crystal, symmetry, method, remark, magnetic moment per atom [μB per atom]
pyrophanite (MnTiO₃), R3̄, B3LYP, in its own antiferromagnetic order, 0.00
orthorhombic BaGdFe₂O₅, Pmma, r2SCAN+U, -, 0.00
tetragonal ScIrFeB₂, I4̄m2, DFT (PBEsol), -, 0.23
triclinic SrCuCr₂O₈, P1̄, r2SCAN meta-GGA, -, 0.08